Simulation summary

formula & symmetry & system & functional & remark & result \\
\hline
Sc2LuAlO6 & R-3 & - & r²SCAN & - & lowest optical-branch frequency at the BZ center (negative for an imaginary mode) 133.3 cm^-1; mean κ_lat (T = 300 K) 10.05 W m⁻¹ K⁻¹; in-plane (⊥ c) lattice thermal conductivity at room temperature 10.99 W m⁻¹ K⁻¹; c-axis phonon thermal conductivity κ_ph at room temperature 8.171 W m⁻¹ K⁻¹; κ_l,avg (300 K, no isotope scattering) 10.06 W m⁻¹ K⁻¹ \\
orthorhombic La2AgSi & Pmmm, No. 47 & - & HSE & - & lowest optical-branch frequency at the BZ center (negative for an imaginary mode) 51.46 cm^-1 \\
C17H15N3S2 & P-1 & - & HSE & - & computed minimum direct band gap 3.77 eV; computed SOC-corrected band gap 3.77 eV \\
monoclinic Sr3B2S6 & C2/m, No. 12 & - & r²SCAN & - & B-site V_zz 2.37 ×10²¹ V/m²; electric field gradient asymmetry η at the boron nucleus 0.27; B quadrupolar coupling constant C_Q (absolute value) 2.32 MHz; B NQR frequency ν_NQR (highest line) 1.18 MHz \\
tetragonal Cu2FeInTe4 & I-4, No. 82 & - & r²SCAN+rVV10 & - & modulus of elasticity in shear 18.7 GPa; E-modulus 50.5 GPa; Poisson's ratio ν 0.35; ρ_calc 6.02 g/cm^3; inverse volume compressibility 55.1 GPa; elastic anisotropy (universal index) 0.64 \\
MnIr5 & Cm & - & r²SCAN & - & Drude plasma energy ħΩ_p 3.55 eV; Fermi velocity v_F (rms) 2.67 ×10⁵ m/s; λ × ρ_0 11.7 ×10⁻¹⁶ Ω m²; minimum plasma energy ħω_p 2.62 eV; largest principal plasma frequency 4.61 eV; ρ × λ (best axis) 7.88 ×10⁻¹⁶ Ω m² \\
orthorhombic LaYSe3 & Cmcm, No. 63 & - & r²SCAN & - & V/N 28 Å³ per atom \\
rhombohedral Cd3Be2Se4Te & R3m, No. 160 & - & r²SCAN & - & V/N 25 Å³ per atom \\
tetragonal ScHf2Sn2 & P4/mbm, No. 127 & - & r²SCAN & - & nearest-neighbour Hf–Sn distance 2.90 angstrom; nearest-neighbour Sc–Sn distance 2.94 angstrom \\
monoclinic CsAsOF4 & P21/c, No. 14 & - & r²SCAN & - & As quadrupolar coupling constant C_Q (absolute value) 44.5 MHz; As NQR frequency ν_NQR (highest line) 22.8 MHz; O-site V_zz -13.2 ×10²¹ V/m²; electric field gradient asymmetry η at the oxygen nucleus 0.92; O quadrupolar coupling constant C_Q (absolute value) 8.15 MHz; O NQR frequency ν_NQR (highest line) 2.18 MHz \\
monoclinic ZnWO4 & P2/c, No. 13 & neutral tungsten vacancy, W-rich & r²SCAN & - & change in net magnetic moment 0.0 μB \\
triclinic C12H15Cl2NO4 & P-1, No. 2 & - & r²SCAN+rVV10 & - & 2p-projected electron count per C site in the occupied bands 2.6; centroid of the occupied C 2p PDOS (E_VBM = 0) -5.41 eV; 1s-projected electron count per H site in the occupied bands 0.7; centroid of the occupied H 1s PDOS (E_VBM = 0) -5.85 eV; 2p-projected electron count per O site in the occupied bands 4.6; centroid of the occupied O 2p PDOS (E_VBM = 0) -3.50 eV \\
trigonal SrBaNI & P-3m1, No. 164 & - & GGA-PBEsol & doubtful & total (electronic + ionic) dielectric constant 29 \\
cubic NaF(100) on a cubic PbTiO3(100) substrate & - & - & r²SCAN+rVV10 & - & interface separation energy 0.650 J/m^2; d_min (film–substrate) 2.12 angstrom; interface dipole potential -1.16 eV \\
cubic FeNbTe & F-43m, No. 216 & - & r²SCAN & - & magnetization M 0.3 μ_B/atom \\
MgHgTe2 & R3m & - & r²SCAN & - & lattice contribution to the thermal conductivity along a at room temperature (Boltzmann transport, r2SCAN functional) 2.04 W m⁻¹ K⁻¹; κ_L along b at room temperature (r2SCAN, phonon BTE) 2.04 W m⁻¹ K⁻¹; κ_L along c at room temperature (r2SCAN-BTE) 1.33 W m⁻¹ K⁻¹; phonon mean free path at 50% cumulative lattice thermal conductivity at room temperature (BTE, r2SCAN) 23.3 nm; isotopically pure average lattice thermal conductivity at room temperature (r2SCAN, BTE) 1.82 W m⁻¹ K⁻¹; four-phonon scattering fraction for heat-carrying modes at room temperature from the Boltzmann transport equation with r2SCAN 31.0 % \\